Simulation summary

Q: What does DFT (r2SCAN) give for Hf3C2N (Immm, orthorhombic)?
A: The cell volume is 146.4 Å³ and the number of formula units Z is 2.

Task: estimate the DFT (r2SCAN) result for MgZr2N3 (I4/mmm, tetragonal).
Answer: unit cell volume 139.0 Å³ and number of atoms in the cell 12

Q: What does optB86b-vdW give for KInO2 (R3m, rhombohedral)?
A: The conventional cell volume (hexagonal axes) is 176.7 Å³, the number of formula units Z is 3 and the volume per atom is 14.73 Å³.

Task: estimate the SevenNet-0 (machine-learned potential) result for Ca2LaBiO6 (C2/m, monoclinic).
Answer: unit-cell volume 312.1 Å³ and number of formula units Z 2

Q: What does MS1 give for SnGe3C6 (I-4m2, tetragonal)?
A: The conventional cell volume is 228.5 Å³ and the number of atoms in the cell is 20.

Task: estimate the hybrid DFT (HSE06) result for NaS (Cmce, orthorhombic).
Answer: unit cell volume (16 atoms) 372.2 Å³

Task: estimate the DFT-LDA result for PuSi (Fm-3m) (remark: not the ground state).
Answer: volume of the conventional unit cell (8 atoms) 177.4 Å³ and volume per atom 22.17 Å³

Task: estimate the PET-MAD-S 1.6 (machine-learned potential) result for ScTaGa2As2 (F222, orthorhombic).
Answer: cell volume 409.4 Å³, number of atoms in the cell 24 and volume per atom 17.06 Å³

Task: estimate the r2SCAN+rVV10 result for cubic BaF2 (Fm-3m).
Answer: cell volume (Z = 4) 233.4 Å³ and volume per atom 19.45 Å³

Q: What does r2SCAN+SOC give for Nb2Au3 (Immm, orthorhombic)?
A: The cell volume V (10 atoms) is 172.8 Å³.

Q: What does DFT (r2SCAN) give for TlYI4 (P2/c, monoclinic)?
A: The unit cell volume (Z = 2) is 559.7 Å³.

Q: What does DFT (r2SCAN) give for NaCuFe2Se3S (P1, triclinic)?
A: The conventional cell volume is 191.7 Å³ and the number of atoms in the cell is 8.

Task: estimate the DFT-LDA result for BeZn3Te4 (P-4m2, tetragonal).
Answer: volume of the conventional unit cell (8 atoms) 205.5 Å³

Task: estimate the HSE06+D3 result for ZrSnO3 (R-3).
Answer: unit-cell volume (hexagonal axes) 498.3 Å³ and number of formula units Z 6

Q: What does hybrid DFT (HSE06) give for SrCu3Si (P4/nmm, tetragonal)?
A: The unit-cell volume is 181.7 Å³ and the number of atoms in the cell is 10.

Q: What does DFT (PBEsol) give for MgCd2ZnO4 (Cm, monoclinic)?
A: The conventional cell volume is 223.6 Å³ and the number of atoms in the cell is 16.

Q: What does DFT (r2SCAN) give for LaTmS2 (R-3m, rhombohedral)?
A: The unit-cell volume (hexagonal axes) is 270.6 Å³ and the number of formula units Z is 3.

Q: What does r2SCAN+rVV10 give for AlGeTe (R-3m, rhombohedral)?
A: The unit cell volume (hexagonal axes, Z = 6) is 506.0 Å³.

Q: What does DFT (PBEsol) give for VPd5Si (P4/mmm, tetragonal)?
A: The unit cell volume is 101.5 Å³ and the number of formula units Z is 1.

Task: estimate the DFT (r2SCAN) result for CsNaAu2 (P4/mmm, tetragonal).
Answer: volume of the unit cell 117.1 Å³ and number of atoms in the cell 4

Q: What does PET-OMat-S (machine-learned potential) give for Ag2AlGaTe4 (I-4, tetragonal)?
A: The unit cell volume is 505.4 Å³ and the number of formula units Z is 2.

Task: estimate the DFT (PBEsol) result for TiPd3Au2 (Cmmm, orthorhombic).
Answer: volume of the conventional unit cell 183.8 Å³, number of atoms in the cell 12 and volume per atom 15.31 Å³

Task: estimate the DFT (PBEsol) result for TaNbV2O10 (Pm, monoclinic).
Answer: unit cell volume 172.2 Å³ and number of formula units Z 1

Q: What does MACE-MPA-0 (machine-learned potential) give for delafossite LaCuO2 (R-3m)?
A: The cell volume V (hexagonal axes) is 221.1 Å³ and the number of atoms in the cell is 12.